With r²SCAN+U, we obtain for V3O2F5 in #71 (T/K = 600) a lattice thermal conductivity along the a axis of 6.0 W/(m·K), a b-direction phonon thermal conductivity k_ph of 4.9 W/(m·K) and a phonon thermal conductivity parallel to c of 2.2 W/(m·K).

With r2SCAN, we obtain for the (100) face of MgS2 (magnesium sulfide) in #205 a VBM depth below vacuum of 5.83 eV.

Calculations on a vanadium-on-Mg substitution in Ca3MgO4 (calcium magnesium oxide) in #65 with r²SCAN with HSE06 band edges (remark: Its formation energy is below zero at every Fermi level, so either the crystal takes up this defect in bulk, or a competing phase that would limit it isn't listed) yield an unpaired electron number in the q = +3 state of 0.00, an unpaired electron number in the q = +2 state of 1, an unpaired electron number in the q = +1 state of 2 and an unpaired electron number in the q = 0 state of 3.

Calculations on calcium tantalum oxynitride (CaTaO2N) in #140 with r2SCAN yield an E_coh with spin-orbit coupling of 6.64 eV/atom.

With r²SCAN+U shifted to the HSE06 gap, we obtain for In3VO6 (indium vanadium oxide) in #148 a theoretical blueshift of the absorption onset from the bandgap of 1.00 eV, a direct absorption onset at α = 10 μm⁻¹ of 4.39 eV, an absorption coefficient at 589 nm from direct transitions of 0.17 per μm and a theoretical maximum power conversion efficiency of a 0.5 μm thick solar cell from direct absorption of 8.1 %.

With r²SCAN+rVV10, we obtain for the calcium chloride (110) (Pnnm)/tantalum pentoxide (100) (C2/c) interface an ideal work of separation of 0.623 J/m², a shortest interatomic distance across the interface of 2.31 Å and an interface dipole potential step ΔV of 1.29 eV.

Calculations on N on Se's site in LiAsSe2 in Cc (site 4a at 0.26 0.29 0.28, in the growth that favours it most) with r²SCAN with HSE06 band edges yield a formation energy (E_F = E_g/2) of 2.54 eV.

Calculations on Y3HfAl8 intermetallic in #160 with r2SCAN yield a L* of 83, a CIELAB a* of -2, a colour coordinate b* of 4 and a metric chroma C*_ab of 5.

Calculations on CdBe4Te5 (cadmium beryllium telluride) in #119 (T/K = 300) with r²SCAN+rVV10 yield a median group speed of heat-carrying modes in the direction of poorest heat conduction of 1.9 km/s and a median lifetime of heat-carrying phonons along the direction of lowest thermal conductivity of 150 ps.

Calculations on C7H8N4 in #18 with r²SCAN+rVV10 yield a B/G of 3.47, a longitudinal wave velocity of 3.47 km/s, a transverse sound velocity of 1.58 km/s, a mean sound speed of 1.78 km/s, a Debye characteristic temperature of 256 K and a glass limit of κ_lat of 0.86 W/(m·K).

With r2SCAN, we obtain for layered perovskite Na2La2Ti3O10 a Na-site V_zz of -0.78 ×10²¹ V/m², a (V_xx − V_yy)/V_zz at the Na site of 0.00, a modulus of the sodium nuclear quadrupole coupling e²Qq/h of 1.96 MHz, a maximum sodium nuclear quadrupole resonance (NQR) frequency of 0.979 MHz, a La-site V_zz of 2.28 ×10²¹ V/m² and a (V_xx − V_yy)/V_zz at the La site of 0.00.

Calculations on magnesium sesquicarbide (Mg2C3) in #12 (T/K = 300) with r2SCAN yield a lattice thermal conductivity along the a axis of 15 W/(m·K), a b-direction phonon thermal conductivity k_ph of 13 W/(m·K) and a phonon thermal conductivity parallel to c of 14 W/(m·K).

Calculations on Na2Rh3O6 (sodium rhodium oxide) in #12 with r2SCAN yield a mean Bader charge on sodium atoms of 0.89 e, a mean Bader charge on rhodium atoms of 1.41 e and a mean Bader charge on oxygen atoms of -1.00 e.

With HSE06, we obtain for CrSnTe3 (chromium tin telluride) in #11 a theoretical electronic band gap of 0.00 eV.

Calculations on a vacant O site in Si36.36N18.18O45.45 glass with HSE06 (remark: this method failed its lab check in oxides; a learned potential made the glass; HSE06 spreads holes too much in silica) yield a site-to-site standard deviation of the ε(+2/+1) transition level relative to the valence band maximum of 0.46 eV, a site-to-site standard deviation of the ε(+1/0) transition level relative to the valence band maximum of 0.48 eV, a site-to-site standard deviation of the ε(0/-1) transition level relative to the valence band maximum of 0.79 eV, a site-to-site standard deviation of the ε(+2/0) transition level relative to the valence band maximum of 0.27 eV and a site-to-site standard deviation of the ε(0/-2) transition level relative to the valence band maximum of 0.65 eV.

Calculations on the S self-interstitial in AsSF in #11 (in the growth regime where the defect forms most readily) with r²SCAN+rVV10 with HSE06 band edges (remark: further charges may be stable) yield a formation energy (E_F = E_g/2) of 0.82 eV.